First-principles data

At the r2SCAN level, Gd3ScO6 [Cmc21] (at 600 K) shows a median free path (heat carriers) of 23 nm, a median speed (heat carriers) of 2.7 km/s and a median lifetime (heat carriers) of 7.1 ps.
According to r2SCAN+rVV10, Sr₂AuP [No. 11] (calculated at 300 K) has a median free path (heat carriers) of 33 nm, a median speed (heat carriers) of 1.8 km/s and a median lifetime (heat carriers) of 16 ps.